Calculated properties

EAM (force field) predicts that Pt2PdAl (space group P4/mbm) (remark: doubtful) has a cell volume V (Z = 2) of 119.4 Å³.

PBEsol predicts that OsSi2 (space group P4/mmm, no. 123) has a cell volume V (3 atoms) of 43.53 Å³.

r2SCAN+rVV10 predicts that Cd4BeTe5 (space group Imm2, no. 44) has a cell volume V of 637.0 Å³ and a number of formula units Z of 2.

OFR2 predicts that Sc2C3N6 (space group C2/m, no. 12) has a conventional cell volume of 237.9 Å³ and a number of atoms in the cell of 22.

r2SCAN gives Ca2SeS (space group P4/mmm, no. 123) a conventional cell volume of 98.56 Å³, a number of atoms in the cell of 4 and a volume per atom of 24.64 Å³.

r2SCAN gives MnIrAs (space group P2_1/m, no. 11) a unit cell volume of 95.46 Å³ and a number of formula units Z of 2.

SevenNet-0 (machine-learned potential) predicts that Heusler Co2MnGa (space group Fm-3m) has a conventional cell volume (16 atoms) of 187.5 Å³ and a volume per atom of 11.72 Å³.

HSE06 predicts that Mg3VO4 (space group Cmmm, no. 65) has a cell volume of 151.2 Å³ and a number of formula units Z of 2.

LDA+U gives SrAuO2 (space group P4/mmm, no. 123) a unit cell volume of 57.86 Å³ and a number of formula units Z of 1.

PBE gives GaSb a volume of the conventional unit cell of 242.3 Å³, a number of formula units Z of 4 and a volume per atom of 30.29 Å³.

MACE-MPA-0 (machine-learned potential) predicts that TaV3Mn4Co8 (space group Pm-3m, no. 221) has a volume of the unit cell (Z = 1) of 198.2 Å³.

HSE06 predicts that TiNb3Ni4 (space group I4mm, no. 107) has a unit-cell volume of 223.8 Å³ and a number of formula units Z of 2.

PBEsol predicts that Pd3Cu3Au2 (space group Cmmm, no. 65) has a unit cell volume (Z = 2) of 224.6 Å³.

r2SCAN gives BaCa2Cu2Ga2 (space group R-3m, no. 166) a volume of the unit cell (hexagonal axes) of 562.2 Å³ and a number of formula units Z of 3.

SevenNet-0 (machine-learned potential) predicts that Pt2Si (space group Pnma, no. 62) has a volume of the conventional unit cell of 182.0 Å³, a number of atoms in the cell of 12 and a volume per atom of 15.16 Å³.

r2SCAN gives CaLaPt (space group P4/mmm, no. 123) a cell volume V (3 atoms) of 99.87 Å³.